NiCoO2 (R-3m) / r2SCAN / volume of the conventional unit cell (hexagonal axes) 110.8 Å³ / number of atoms in the cell 12
Sn₂Se (P6₃/mmc, no. 194) / r2SCAN / volume of the conventional unit cell 159.2 Å³ / number of atoms in the cell 6
RuCo (Pm) / PBEsol / volume of the conventional unit cell (8 atoms) 95.18 Å³ / volume per atom 11.90 Å³
Fe3Co2Ni (P4/mmm) / MEAM (force field) / volume of the conventional unit cell 69.66 Å³ / number of formula units Z 1
Pb₂MgGeSe₃S (Pmm2, no. 25) / PET-OMat-S (machine-learned potential) / volume of the conventional unit cell 204.5 Å³ / number of atoms in the cell 8 / volume per atom 25.57 Å³
C₁₁H₁₁CdNO₅ (P1̄, no. 2) / r2SCAN+rVV10 / volume of the conventional unit cell (58 atoms) 585.8 Å³
YFe₂C₂ (Fddd, no. 70) / PBE / volume of the conventional unit cell (40 atoms) 448.8 Å³
Gd₄CO₄ (R3̄m, no. 166) / r2SCAN / volume of the conventional unit cell (hexagonal axes) 408.0 Å³ / number of formula units Z 3
KFe₁₂Sn₃Sb₃ (P6̄2m, no. 189) / r2SCAN / volume of the conventional unit cell (Z = 1) 344.5 Å³
NbRe₃ (P4₂/mmc, no. 131) / PET-MAD-S 1.6 (machine-learned potential) / volume of the conventional unit cell 124.7 Å³ / number of atoms in the cell 8
MgZn₃Se₃Te (Amm2, no. 38) / HSE06 / volume of the conventional unit cell (16 atoms) 405.7 Å³
TaV8W3 (P3m1) / r2SCAN / volume of the conventional unit cell 171.5 Å³ / number of formula units Z 1 / volume per atom 14.29 Å³
B2 rhodium aluminide (Pm3̄m, no. 221) / SCAN / volume of the conventional unit cell (2 atoms) 25.90 Å³
Pb5S4Se (C2/m) / PET-OMat-S (machine-learned potential) / volume of the conventional unit cell (20 atoms) 552.9 Å³
MgPtGa (F4̄3m, no. 216) / r2SCAN / volume of the conventional unit cell (12 atoms) 222.0 Å³
Ba₂C₂O (C2/m, no. 12) / r2SCAN / volume of the conventional unit cell 221.6 Å³ / number of formula units Z 2
In₅As₂Sb₃ (Imm2, no. 44) / PBEsol / volume of the conventional unit cell 638.5 Å³ / number of atoms in the cell 20
In₆P₄SbAs (Cm, no. 8) / PBEsol / volume of the conventional unit cell (Z = 2) 654.4 Å³
Ru₄Ir₅ (I4/mmm, no. 139) / r2SCAN / volume of the conventional unit cell 250.0 Å³ / number of formula units Z 2
ScCuTe2 (R3m) / rMS-RPBEl / volume of the conventional unit cell (hexagonal axes) 320.0 Å³ / number of atoms in the cell 12
ZnV₂Ga₄ (I4/mmm, no. 139) / AM05 / volume of the conventional unit cell (Z = 2) 210.7 Å³ / volume per atom 15.05 Å³
AgAu3SnSb (Pmm2) / PET-MAD-S 1.6 (machine-learned potential) / volume of the conventional unit cell (6 atoms) 123.9 Å³
Ti₄Nb₄Zn (I4/mmm, no. 139) / PET-MAD-S 1.6 (machine-learned potential) / volume of the conventional unit cell 308.8 Å³ / number of formula units Z 2 / volume per atom 17.15 Å³
Al₂NP (P6̄m2, no. 187) / PBE+D3(BJ) / volume of the conventional unit cell (Z = 1) 63.97 Å³ / volume per atom 15.99 Å³